At the r²SCAN level, tetragonal Sr2AgAu7 (P-4m2) shows a worst-axis resistivity scaling figure of merit ρ0 × λ of 22.5 ×10⁻¹⁶ Ω m². At the r²SCAN level, tetragonal Zr4AlGe (P4/mcc) shows a worst-axis resistivity scaling figure of merit ρ0 × λ of 18.1 ×10⁻¹⁶ Ω m². According to r²SCAN+rVV10, monoclinic Pd2CrTe6 (C2/m) has a worst-axis resistivity scaling figure of merit ρ0 × λ of 50.6 ×10⁻¹⁶ Ω m² and a spin polarization of the current of 11 %. According to r²SCAN, Y2ScRh3 (Cmmm) has a worst-axis resistivity scaling figure of merit ρ0 × λ of 18.4 ×10⁻¹⁶ Ω m². At the r²SCAN level, tetragonal WMn3Pd12 (P4/mmm) shows a worst-axis resistivity scaling figure of merit ρ0 × λ of 26.9 ×10⁻¹⁶ Ω m² and a spin polarization of the current of -13 %. At the r²SCAN+rVV10 level, monoclinic Cu2ScTe3 (P21/m) shows a worst-axis resistivity scaling figure of merit ρ0 × λ of 114 ×10⁻¹⁶ Ω m². According to r²SCAN, orthorhombic Cu14ZnGa (Amm2) has a worst-axis resistivity scaling figure of merit ρ0 × λ of 9.01 ×10⁻¹⁶ Ω m². According to r²SCAN, Lu6FeSb2 (P-62m) has a worst-axis resistivity scaling figure of merit ρ0 × λ of 38.0 ×10⁻¹⁶ Ω m² and a spin polarization of the current of 32 %. According to r²SCAN, tetragonal Ca2CuAu4Ga3 (P-4m2) has a worst-axis resistivity scaling figure of merit ρ0 × λ of 20.2 ×10⁻¹⁶ Ω m². According to r²SCAN, monoclinic Ca2AgAu (P21/m) has a worst-axis resistivity scaling figure of merit ρ0 × λ of 20.7 ×10⁻¹⁶ Ω m². According to r²SCAN, orthorhombic Sr3AgAu2 (Cmmm) has a worst-axis resistivity scaling figure of merit ρ0 × λ of 12.5 ×10⁻¹⁶ Ω m². At the r²SCAN+U level, AgCoMnCl6 (P-31c) shows a worst-axis resistivity scaling figure of merit ρ0 × λ of 110 ×10⁻¹⁶ Ω m² and a spin polarization of the current of 100 %.